{"formula": "CoNiAg6", "sg": "Cmmm", "xc": "EAM (force field)", "unit-cell volume (16 atoms) [Å³]": 256.6, "volume per atom [Å³]": 16.04}
{"formula": "YbY2Th2", "sg": "R-3m", "xc": "DFT (r2SCAN)", "unit-cell volume (hexagonal axes, Z = 3) [Å³]": 495.6}
{"formula": "Ho2Fe2Si2C", "sg": "C2/m", "xc": "DFT (r2SCAN)", "unit-cell volume (14 atoms) [Å³]": 215.2, "volume per atom [Å³]": 15.37}
{"formula": "Y10Mg11Ga12O44", "sg": "P-1", "xc": "DFT (r2SCAN)", "unit-cell volume (77 atoms) [Å³]": 930.2}
{"formula": "Hf5Nb3", "sg": "Im-3m", "xc": "DFT (r2SCAN)", "unit-cell volume [Å³]": 666.9, "number of atoms in the cell": 32, "volume per atom [Å³]": 20.84}
{"formula": "MgZn2HgSe4", "sg": "I-4", "xc": "PET-MAD-S 1.6+D3(BJ) (machine-learned potential)", "unit-cell volume (16 atoms) [Å³]": 396.3}
{"formula": "Cs2KAl3F12", "sg": "R-3m", "xc": "DFT (r2SCAN)", "unit-cell volume (hexagonal axes, 54 atoms) [Å³]": 812.2, "volume per atom [Å³]": 15.04}
{"formula": "KLiO", "sg": "I4/mmm", "xc": "PET-OMAD-S (machine-learned potential)", "unit-cell volume (Z = 8) [Å³]": 467.9}